Calculated properties

Formula	Space group	Functional	r2SCAN plasma frequency [eV]
PtAu	R-3m, rhombohedral	the bands' velocities (r2SCAN, with PBEsol's spin-orbit correction)	6.13